Simulation summary

- WMoTe2Se2 (space group #164): r2SCAN+rVV10 electrons per atom (filled shells, W 5d) 4.9, band centre from the valence band top (filled shells, W 5d) -3.28 eV, electrons per atom (filled shells, Mo 4d) 5.5, band centre from the valence band top (filled shells, Mo 4d) -2.26 eV, electrons per atom (filled shells, Te 5s) 1.8, band centre from the valence band top (filled shells, Te 5s) -11.29 eV
- Y3MgPd2 (space group P4/mmm): r2SCAN meta-GGA electrons per atom (filled shells, Y 4d) 2.1, band centre from the Fermi level (filled shells, Y 4d) -1.98 eV, electrons per atom (filled shells, Pd 4d) 9.3, band centre from the Fermi level (filled shells, Pd 4d) -3.44 eV
- SrRhPtGa2 (space group I-4m2): r2SCAN meta-GGA electrons per atom (filled shells, Rh 4d) 8.5, band centre from the Fermi level (filled shells, Rh 4d) -2.37 eV, electrons per atom (filled shells, Pt 5d) 9.0, band centre from the Fermi level (filled shells, Pt 5d) -3.63 eV, electrons per atom (filled shells, Ga 4s) 1.3, band centre from the Fermi level (filled shells, Ga 4s) -6.72 eV
- Sr2In3Ge2 (space group #12): r2SCAN meta-GGA electrons per atom (filled shells, In 5s) 1.4, band centre from the Fermi level (filled shells, In 5s) -4.85 eV, electrons per atom (filled shells, In 5p) 2.0, band centre from the Fermi level (filled shells, In 5p) -2.74 eV, electrons per atom (filled shells, Ge 4s) 1.5, band centre from the Fermi level (filled shells, Ge 4s) -8.24 eV
- Rb2NaTlBr4 (space group #10): r2SCAN+rVV10 electrons per atom (filled shells, Rb 4p) 6.0, band centre from the valence band top (filled shells, Rb 4p) -9.76 eV, electrons per atom (filled shells, Tl 6s) 2.0, band centre from the valence band top (filled shells, Tl 6s) -3.28 eV, electrons per atom (filled shells, Tl 6p) 0.9, electrons per atom (filled shells, Br 4p) 5.7
- NiCoSnF6 (space group #149): r2SCAN+U electrons per atom (filled shells, Sn 5p) 0.6, band centre from the valence band top (filled shells, Sn 5p) -5.10 eV, electrons per atom (filled shells, F 2p) 5.7, band centre from the valence band top (filled shells, F 2p) -4.56 eV
- LaWO4F (space group #12): r2SCAN meta-GGA electrons per atom (filled shells, F 2p) 5.5, band centre from the valence band top (filled shells, F 2p) -1.76 eV, electrons per atom (filled shells, O 2p) 4.7, band centre from the valence band top (filled shells, O 2p) -1.73 eV
- LiZrCoSn (space group #216): r2SCAN meta-GGA electrons per atom (filled shells, Zr 4d) 3.3, band centre from the valence band top (filled shells, Zr 4d) -1.74 eV, electrons per atom (filled shells, Co 3d) 8.0, band centre from the valence band top (filled shells, Co 3d) -1.11 eV, electrons per atom (filled shells, Sn 5s) 1.3, band centre from the valence band top (filled shells, Sn 5s) -8.01 eV
- EuIn2P2 (space group #194): r2SCAN+rVV10 electrons per atom (filled shells, Eu 5d) 1.6, electrons per atom (filled shells, Eu 4f) 6.9, band centre from the Fermi level (filled shells, Eu 4f) -0.48 eV, electrons per atom (filled shells, In 5s) 1.0, band centre from the Fermi level (filled shells, In 5s) -6.88 eV, electrons per atom (filled shells, In 5p) 1.7
- Cs2NiMnS4 (space group Fddd): r2SCAN+rVV10 electrons per atom (filled shells, Cs 5p) 6.0, band centre from the Fermi level (filled shells, Cs 5p) -8.35 eV, electrons per atom (filled shells, Ni 3d) 8.5, band centre from the Fermi level (filled shells, Ni 3d) -2.62 eV, electrons per atom (filled shells, Mn 3d) 5.4, band centre from the Fermi level (filled shells, Mn 3d) -3.02 eV
- BaRuIn2Ga (space group #123): r2SCAN meta-GGA electrons per atom (filled shells, Ba 5p) 5.9, band centre from the Fermi level (filled shells, Ba 5p) -14.29 eV, electrons per atom (filled shells, Ru 4d) 7.5, band centre from the Fermi level (filled shells, Ru 4d) -2.57 eV, electrons per atom (filled shells, In 5s) 1.3, band centre from the Fermi level (filled shells, In 5s) -5.69 eV
- Rb3K2NpO6 (space group #12): r2SCAN meta-GGA electrons per atom (filled shells, Np 5f) 3.5, band centre from the valence band top (filled shells, Np 5f) -1.57 eV, electrons per atom (filled shells, O 2p) 4.8, band centre from the valence band top (filled shells, O 2p) -1.38 eV